Simulation summary

PtS2 (P63mc) was studied in DFT (LDA), where its cell volume V (Z = 2) equals 106.8 Å³.

Within DFT (PBEsol), CsCl-type RhIn (Pm-3m) is found to have a conventional cell volume (2 atoms) of 32.43 Å³ and a volume per atom of 16.22 Å³.

L12 Ni$_3$Ge was studied in DFT (PBE), where its unit-cell volume (4 atoms) equals 45.88 Å³.

Within MACE-MPA-0 (machine-learned potential), HfZrNb$_2$Ge$_2$ (I4mm) is found to have a unit cell volume of 222.8 Å³ and a number of formula units Z of 2.

Within GFN1-xTB (tight binding), SiC (Ama2) (remark: doubtful: it relaxed to a cell whose proportions differ from the given one's by over 8%) is found to have a cell volume (Z = 8) of 192.0 Å³.

Cu was studied in r²SCAN+rVV10, where its conventional cell volume (4 atoms) equals 45.16 Å³.

WPd8 (I4/mmm) was studied in DFT (r2SCAN), where its unit-cell volume equals 268.7 Å³ and its number of atoms in the cell equals 18.

Within DFT (r2SCAN), Sc$_2$NiSi$_3$ (Amm2) is found to have a cell volume of 185.6 Å³ and a number of formula units Z of 2.

Within PET-MAD-S 1.6 (machine-learned potential), Ti2W3 (Fmmm) is found to have a unit cell volume (20 atoms) of 321.9 Å³.

CaZn$_5$Te$_6$ (P3m1) was studied in DFT (PBEsol), where its cell volume equals 359.0 Å³ and its number of atoms in the cell equals 12.

Within PET-MAD-S 1.6 (machine-learned potential), RbNaLi$_2$O$_2$ (Pmn2$_1$) is found to have a unit cell volume of 186.7 Å³ and a number of atoms in the cell of 12.

Within rev-vdW-DF2, Pb$_5$Se$_4$Te (Immm) is found to have a conventional cell volume (20 atoms) of 633.4 Å³.

rock-salt YSb (Fm-3m) was studied in DFT (LDA), where its cell volume equals 222.5 Å³ and its number of atoms in the cell equals 8.

Ca$_2$Co$_3$NiSi$_4$ (C222) was studied in DFT (PBEsol), where its volume of the unit cell (Z = 2) equals 291.2 Å³.

Within PET-OMat-S (machine-learned potential), CoPt$_4$ (R$\bar{3}$m) is found to have a cell volume (hexagonal axes, Z = 3) of 222.5 Å³ and a volume per atom of 14.84 Å³.

cubic CdO$_2$ (Pa$\bar{3}$) was studied in HSEsol, where its volume of the conventional unit cell equals 145.2 Å³ and its number of formula units Z equals 4.